First-principles data

HSE run on trigonal PbAg₂Se₂ in P3̄m1, No. 164 finished: lowest Γ-point phonon frequency excluding acoustic modes (imaginary reported as negative) = 37.45 1/cm
GGA-PBEsol run on rhombohedral Hf₃ZrN₃ in R3m, No. 160 finished: lowest Γ-point phonon frequency excluding acoustic modes (imaginary reported as negative) = 44.09 1/cm
rVV10 run on Ge2GaSbSe5 in R3m finished: lowest Γ-point phonon frequency excluding acoustic modes (imaginary reported as negative) = -30.14 1/cm
r²SCAN run on tetragonal Cd₂BaP₂ in I4/mmm, No. 139 finished: lowest Γ-point phonon frequency excluding acoustic modes (imaginary reported as negative) = 44.82 1/cm
PET-OMat-S (machine-learned potential) run on trigonal NaGeO₆I in P312, No. 149 finished: lowest Γ-point phonon frequency excluding acoustic modes (imaginary reported as negative) = 136.3 1/cm
HSE run on monoclinic In₄O₅Te in C2/m, No. 12 finished: lowest Γ-point phonon frequency excluding acoustic modes (imaginary reported as negative) = -87.19 1/cm
GGA-PBEsol run on monoclinic Sr₂ZrTiO₆ in C2/m, No. 12 finished: lowest Γ-point phonon frequency excluding acoustic modes (imaginary reported as negative) = 60.79 1/cm, mean high-frequency relative permittivity = 5.363, direction-averaged n(0) = 2.316
GGA-PBEsol run on hexagonal CuAg in P6/mmm, No. 191 finished: lowest Γ-point phonon frequency excluding acoustic modes (imaginary reported as negative) = -66.12 1/cm
SevenNet-l3i5+D3(BJ) (machine-learned potential) run on monoclinic CaClI in C2/m, No. 12, -1.5% axial strain in the [001] direction finished: lowest Γ-point phonon frequency excluding acoustic modes (imaginary reported as negative) = 37.13 1/cm
PET-OMAD-S (machine-learned potential) run on rhombohedral InCu₂Sn₄ in R3̄m, No. 166, +2% biaxial (112̄0) strain at constant perpendicular cell length finished: lowest Γ-point phonon frequency excluding acoustic modes (imaginary reported as negative) = 44.40 1/cm
GGA-PBEsol run on tetragonal InGa₂Al₂As₅ in I4̄m2, No. 119, -3% axial strain in the [110] direction finished: lowest Γ-point phonon frequency excluding acoustic modes (imaginary reported as negative) = 47.28 1/cm
GGA-PBEsol run on tetragonal Ag₂CuAl₂ in I4/mmm, No. 139 finished: lowest Γ-point phonon frequency excluding acoustic modes (imaginary reported as negative) = 90.32 1/cm
r²SCAN run on triclinic Zn₄SeS₃Br₄ in P1, No. 1 finished: lowest Γ-point phonon frequency excluding acoustic modes (imaginary reported as negative) = 38.95 1/cm, mean high-frequency relative permittivity = 4.592, direction-averaged n(0) = 2.143
HSE run on Cs2CuAuO4 in Amm2 finished: lowest Γ-point phonon frequency excluding acoustic modes (imaginary reported as negative) = 41.68 1/cm
PET-OMat-S (machine-learned potential) run on tetragonal InAl₃P₂Sb₂ in P4̄m2, No. 115, in the InGa₃P₂Sb₂ lattice finished: lowest Γ-point phonon frequency excluding acoustic modes (imaginary reported as negative) = 57.03 1/cm
r²SCAN run on CsTl2InBr4 in P2/m, on the lattice of RbTl2InBr4 finished: lowest Γ-point phonon frequency excluding acoustic modes (imaginary reported as negative) = -36.00 1/cm, mean high-frequency relative permittivity = 4.202, direction-averaged n(0) = 2.050